- Br₈MnPb₃ (C222, orthorhombic): r²SCAN+U+rVV10 electron mass (along c) 0.24 m_e, electron mass (along a) 0.28 m_e, electron mass (along b) 1.9 m_e
- BaNiS₃Sc (P1̄, triclinic): r²SCAN electron mass (at 2° from [10−1]) 3.9 m_e, electron mass (at 23° from a) 4.5 m_e, electron mass (at 6° from the normal to the ac plane) 14 m_e
- Ba₂O₆PrRu (C2/m, monoclinic): r²SCAN electron mass (along b) 0.59 m_e, electron mass (along c) 0.64 m_e
- Mg₂NbO₆Sc (R3, rhombohedral): r²SCAN electron mass (in the ab plane) 3.7 m_e, electron mass (along c) 4.7 m_e
- Br₆CdRbSb (P312, trigonal): r²SCAN+rVV10 electron mass (in the ab plane) 1.2 m_e, electron mass (along c) 0.96 m_e
- AcFTe (P6̄m2, hexagonal): r²SCAN+rVV10 electron mass (in the ab plane) 0.35 m_e, electron mass (along c) 0.26 m_e
- MgAlO(PO4) (P21/c): r²SCAN electron mass (at 43° from a) 0.49 m_e, electron mass (along b) 0.49 m_e, electron mass (at 43° from the normal to the ab plane) 0.50 m_e
- Rh(SO4)F (P-1): r²SCAN electron mass (at 29° from the normal to the ab plane) 1.1 m_e, electron mass (at 36° from a) 7.0 m_e, electron mass (at 33° from the normal to the ac plane) 23 m_e
- TlGa(SeO4)2 (C2/m): r²SCAN electron mass (along b) 0.41 m_e, electron mass (at 2° from [10−1]) 0.64 m_e, electron mass (at 2° from [101]) 0.80 m_e
- BMgO₅V₂ (Pbam, orthorhombic): r²SCAN+U electron mass (along c) 2.2 m_e, electron mass (along a) 13 m_e
- Ba₂Fe₂LiN₃ (C2/c, monoclinic): r²SCAN electron mass (at 20° from the normal to the ab plane) 1.3 m_e, electron mass (along b) 3.7 m_e, electron mass (at 20° from a) 4.7 m_e
- Ni2FePaO6 (R3): r²SCAN+U electron mass (in the ab plane) 28 m_e, electron mass (along c) 16 m_e